crystal	space group	system	method	remark	result
zinc-blende CdSe	F-43m	Se vacancy	r2SCAN+rVV10 with HSE06 band edges	-	zero phonon line (electron capture at charge +1) 0.90 eV; relaxation energy (electron capture at charge +1) 0.93 eV; mean phonon energy (electron capture at charge +1) 8 meV; lower bound on the Huang Rhys factor (electron capture at charge +1) 122.2; classical barrier to nonradiative capture (electron capture at charge +1) 0.00 eV
2H-WSe2	-	point defect Ni_i	r2SCAN+rVV10 with HSE06 band edges	further charges may be stable	zero phonon line (electron capture at charge +1) 1.34 eV; relaxation energy (electron capture at charge +1) 0.03 eV; emission peak if radiative (electron capture at charge +1) 1.32 eV; emission width at 300 K (electron capture at charge +1) 0.09 eV
BaZnO2	P3121	interstitial O	r2SCAN with HSE06 band edges	-	zero phonon line (electron capture at charge -1) 2.11 eV; relaxation energy (electron capture at charge -1) 0.67 eV; mean phonon energy (electron capture at charge -1) 49 meV; lower bound on the Huang Rhys factor (electron capture at charge -1) 13.8; classical barrier to nonradiative capture (electron capture at charge -1) 0.78 eV; emission peak if radiative (electron capture at charge -1) 1.44 eV
TeO2	C2/c	point defect Cr_Te	r2SCAN+rVV10 with HSE06 band edges	-	zero phonon line (electron capture at charge 0) 2.23 eV; relaxation energy (electron capture at charge 0) 1.19 eV; mean phonon energy (electron capture at charge 0) 65 meV; lower bound on the Huang Rhys factor (electron capture at charge 0) 18.3; classical barrier to nonradiative capture (electron capture at charge 0) 0.23 eV; emission peak if radiative (electron capture at charge 0) 1.04 eV